Computed values

Formula & Symmetry & System & Method & Mean electron effective mass [m_e] \\
\hline
C13H12Cl2N2OZn & P-1 & at 2 GPa & r²SCAN+D3(BJ) & 4.97 \\
Cs2K3PuO6 & C2/m & - & r²SCAN & 24.00 \\
V$_{4}$BaO$_{8}$ & C2/m, No. 12 & - & r²SCAN+U & 4.20 \\
tellurite (TeO$_{2}$) & - & - & r²SCAN+rVV10 & 0.51 \\
Cs$_{4}$OBr$_{2}$ & I4/mmm, No. 139 & - & r²SCAN+rVV10 & 0.43 \\
ordered Ba$_{1.5}$Sr$_{0.5}$GeO$_{4}$ & P-3m1, No. 164 & - & r²SCAN & 0.41 \\
Sn$_{3}$HfS$_{7}$Se & R3m, No. 160 & -1.6% (0001) biaxial strain & r²SCAN & 0.40 \\
CuAgF$_{4}$ & C2/c, No. 15 & - & r²SCAN & 2.00 \\